DFT results

Calculations on holes in cadmium(II) sulfide (space group R3m, no. 160) with r²SCAN with spin–orbit coupling yield a peak thermoelectric power factor per relaxation time at 300 K of 9.4 ×10¹⁰ W/(m K² s) and a peak thermoelectric power factor per relaxation time at 900 K of 47 ×10¹⁰ W/(m K² s).

With HSE06 with spin–orbit coupling, we obtain for electrons in AgZnInSe3 (space group Cm) a peak thermoelectric power factor per relaxation time at 300 K of 1.3 ×10¹⁰ W/(m K² s), a peak thermoelectric power factor per relaxation time at 600 K of 3.5 ×10¹⁰ W/(m K² s) and a peak thermoelectric power factor per relaxation time at 900 K of 6.4 ×10¹⁰ W/(m K² s).

With HSE06 with spin–orbit coupling, we obtain for holes in CaMgGe (space group P-62m) a largest ratio of power factor to scattering time at 300 K with a thermopower of at least 100 μV/K in magnitude of 3.5 ×10¹⁰ W/(m K² s), a largest ratio of power factor to scattering time at 600 K with a thermopower of at least 100 μV/K in magnitude of 15 ×10¹⁰ W/(m K² s) and a largest ratio of power factor to scattering time at 900 K with a thermopower of at least 100 μV/K in magnitude of 38 ×10¹⁰ W/(m K² s).

With HSE06 with spin–orbit coupling, we obtain for holes in titanium pyroarsenate (space group C2/c, no. 15) a peak thermoelectric power factor per relaxation time at 300 K of 8.5 ×10¹⁰ W/(m K² s) and a peak thermoelectric power factor per relaxation time at 600 K of 13 ×10¹⁰ W/(m K² s).

With HSE06 with spin–orbit coupling, we obtain for electron carriers in MgHg2Se3 (space group Imm2, no. 44) a peak thermoelectric power factor per relaxation time at 300 K of 1.2 ×10¹⁰ W/(m K² s), a peak thermoelectric power factor per relaxation time at 600 K of 3.2 ×10¹⁰ W/(m K² s) and a peak thermoelectric power factor per relaxation time at 900 K of 5.8 ×10¹⁰ W/(m K² s).

With HSE06 with spin–orbit coupling, we obtain for electron carriers in C3H4KN7O (space group P2_1, no. 4) (remark: The electrons are so heavy that they may hop rather than move in bands, which the calculation assumes) a peak thermoelectric power factor per relaxation time at 600 K of 6.9 ×10¹⁰ W/(m K² s) and a peak thermoelectric power factor per relaxation time at 900 K of 6.4 ×10¹⁰ W/(m K² s).

With r²SCAN with spin–orbit coupling, we obtain for electron carriers in cuprous azide (space group I4_1/amd, no. 141) (remark: The undoped crystal's own electrons and holes change the coefficient by 10 μV/K or more up to 10¹⁸ per cm³ at 900 K, and the second set's often at heavier doping and lower temperature too. Those values hang on the gap, and on giving electrons and holes the same relaxation time. r2SCAN usually makes a gap too narrow. HSE06 gives these bands a gap of 2.03 eV) a peak thermoelectric power factor per relaxation time at 300 K of 14 ×10¹⁰ W/(m K² s), a peak thermoelectric power factor per relaxation time at 600 K of 35 ×10¹⁰ W/(m K² s) and a peak thermoelectric power factor per relaxation time at 900 K of 50 ×10¹⁰ W/(m K² s).

With r²SCAN with spin–orbit coupling, we obtain for electron carriers in Hg3Se2S (space group Cc, no. 9) (remark: The undoped crystal's own electrons and holes change the coefficient by 10 μV/K or more up to 10¹⁸ per cm³ at 300 K, up to 10¹⁹ at 600 K and up to 10¹⁹ at 900 K, and the second set's often at heavier doping and lower temperature too. Those values hang on the gap, and on giving electrons and holes the same relaxation time. r2SCAN can close a real gap. HSE06 gives these bands no gap) a peak thermoelectric power factor per relaxation time at 300 K of 0.92 ×10¹⁰ W/(m K² s), a peak thermoelectric power factor per relaxation time at 600 K of 2.6 ×10¹⁰ W/(m K² s) and a peak thermoelectric power factor per relaxation time at 900 K of 5.2 ×10¹⁰ W/(m K² s).

With r²SCAN with spin–orbit coupling, we obtain for electron carriers in TlCu2TaS4 (space group Ama2, no. 40) a largest ratio of power factor to scattering time at 300 K with a thermopower of at least 100 μV/K in magnitude of 7.0 ×10¹⁰ W/(m K² s).

With r²SCAN with spin–orbit coupling, we obtain for holes in Li8Pb3 (space group R-3m) (remark: The undoped crystal's own electrons and holes change the coefficient by 10 μV/K or more up to 10²⁰ per cm³ at 300 K, up to 10²¹ at 600 K and up to 10²¹ at 900 K, and the second set's often at heavier doping and lower temperature too. Those values hang on the overlap, and on giving electrons and holes the same relaxation time. r2SCAN can close a real gap. HSE06 gives these bands no gap) a peak thermoelectric power factor per relaxation time at 300 K of 0.088 ×10¹⁰ W/(m K² s), a peak thermoelectric power factor per relaxation time at 600 K of 0.42 ×10¹⁰ W/(m K² s) and a peak thermoelectric power factor per relaxation time at 900 K of 1.0 ×10¹⁰ W/(m K² s).

Calculations on holes in Sr6HfO8 (space group Fm-3m, no. 225) with HSE06 with spin–orbit coupling yield a peak thermoelectric power factor per relaxation time at 300 K of 29 ×10¹⁰ W/(m K² s), a peak thermoelectric power factor per relaxation time at 600 K of 36 ×10¹⁰ W/(m K² s) and a peak thermoelectric power factor per relaxation time at 900 K of 39 ×10¹⁰ W/(m K² s).

Calculations on electrons in C6H8Cl2N2O2Zn (space group Pc) with HSE06 with spin–orbit coupling (remark: The electrons are so heavy that they may hop rather than move in bands, which the calculation assumes) yield a peak thermoelectric power factor per relaxation time at 300 K of 3.8 ×10¹⁰ W/(m K² s), a peak thermoelectric power factor per relaxation time at 600 K of 2.9 ×10¹⁰ W/(m K² s) and a peak thermoelectric power factor per relaxation time at 900 K of 2.5 ×10¹⁰ W/(m K² s).

With HSE06 with spin–orbit coupling, we obtain for holes in BaY2S4 (space group Pnma) a peak thermoelectric power factor per relaxation time at 300 K of 4.8 ×10¹⁰ W/(m K² s), a peak thermoelectric power factor per relaxation time at 600 K of 13 ×10¹⁰ W/(m K² s) and a peak thermoelectric power factor per relaxation time at 900 K of 21 ×10¹⁰ W/(m K² s).

With HSE06 with spin–orbit coupling, we obtain for electrons in Bi3AsS6 (space group Cmc21) a peak thermoelectric power factor per relaxation time at 300 K of 14 ×10¹⁰ W/(m K² s), a peak thermoelectric power factor per relaxation time at 600 K of 18 ×10¹⁰ W/(m K² s) and a peak thermoelectric power factor per relaxation time at 900 K of 20 ×10¹⁰ W/(m K² s).

Calculations on holes in RbZnBe3F9 (space group P-6c2, no. 188) with r²SCAN with spin–orbit coupling (remark: The holes are so heavy that they may hop rather than move in bands, which the calculation assumes) yield a peak thermoelectric power factor per relaxation time at 300 K of 7.3 ×10¹⁰ W/(m K² s) and a peak thermoelectric power factor per relaxation time at 600 K of 5.4 ×10¹⁰ W/(m K² s).

Calculations on electron carriers in Y6WO12 (space group R-3, no. 148) with r²SCAN with spin–orbit coupling (remark: The electrons are so heavy that they may hop rather than move in bands, which the calculation assumes) yield a peak thermoelectric power factor per relaxation time at 300 K of 3.0 ×10¹⁰ W/(m K² s), a peak thermoelectric power factor per relaxation time at 600 K of 2.0 ×10¹⁰ W/(m K² s) and a peak thermoelectric power factor per relaxation time at 900 K of 1.6 ×10¹⁰ W/(m K² s).

With HSE06 with spin–orbit coupling, we obtain for electron carriers in 2H-tungsten disulphide a largest ratio of power factor to scattering time at 300 K with a thermopower of at least 100 μV/K in magnitude of 30 ×10¹⁰ W/(m K² s).

Calculations on electron carriers in Hf2(CN2)N2 (space group P-3m1, no. 164) with HSE06 with spin–orbit coupling yield a peak thermoelectric power factor per relaxation time at 300 K of 12 ×10¹⁰ W/(m K² s), a peak thermoelectric power factor per relaxation time at 600 K of 28 ×10¹⁰ W/(m K² s) and a peak thermoelectric power factor per relaxation time at 900 K of 44 ×10¹⁰ W/(m K² s).

With HSE06 with spin–orbit coupling, we obtain for holes in CdZn3Se4 (space group P-43m, no. 215) a largest ratio of power factor to scattering time at 600 K with a thermopower of at least 100 μV/K in magnitude of 24 ×10¹⁰ W/(m K² s).

With r²SCAN with spin–orbit coupling, we obtain for holes in Li3YBi2 (space group P-3m1) (remark: The undoped crystal's own electrons and holes change the coefficient by 10 μV/K or more up to 10²⁰ per cm³ at 300 K, up to 10²⁰ at 600 K and up to 10²⁰ at 900 K, and the second set's often at heavier doping and lower temperature too. Those values, of which some even have their sign reversed, hang on the overlap, and on giving electrons and holes the same relaxation time. r2SCAN can close a real gap. HSE06 gives these bands no gap) a peak thermoelectric power factor per relaxation time at 300 K of 1.9 ×10¹⁰ W/(m K² s), a peak thermoelectric power factor per relaxation time at 600 K of 7.2 ×10¹⁰ W/(m K² s) and a peak thermoelectric power factor per relaxation time at 900 K of 14 ×10¹⁰ W/(m K² s).

Calculations on electron carriers in hydrohalite (NaCl·2H2O) with HSE06 with spin–orbit coupling yield a peak thermoelectric power factor per relaxation time at 300 K of 2.9 ×10¹⁰ W/(m K² s), a peak thermoelectric power factor per relaxation time at 600 K of 8.0 ×10¹⁰ W/(m K² s) and a peak thermoelectric power factor per relaxation time at 900 K of 15 ×10¹⁰ W/(m K² s).

With HSE06 with spin–orbit coupling, we obtain for holes in In7AlSb8 (space group F-43m, no. 216) a peak thermoelectric power factor per relaxation time at 300 K of 4.5 ×10¹⁰ W/(m K² s), a peak thermoelectric power factor per relaxation time at 600 K of 13 ×10¹⁰ W/(m K² s) and a peak thermoelectric power factor per relaxation time at 900 K of 25 ×10¹⁰ W/(m K² s).

Calculations on electron carriers in Sr2CaTeO6 (space group P2_1/c, no. 14) with r²SCAN with spin–orbit coupling yield a largest ratio of power factor to scattering time at 300 K with a thermopower of at least 100 μV/K in magnitude of 2.9 ×10¹⁰ W/(m K² s) and a largest ratio of power factor to scattering time at 600 K with a thermopower of at least 100 μV/K in magnitude of 8.1 ×10¹⁰ W/(m K² s).

Calculations on holes in indium antimonate (space group P2_1/c, no. 14) with r²SCAN with spin–orbit coupling yield a peak thermoelectric power factor per relaxation time at 300 K of 5.8 ×10¹⁰ W/(m K² s), a peak thermoelectric power factor per relaxation time at 600 K of 17 ×10¹⁰ W/(m K² s) and a peak thermoelectric power factor per relaxation time at 900 K of 27 ×10¹⁰ W/(m K² s).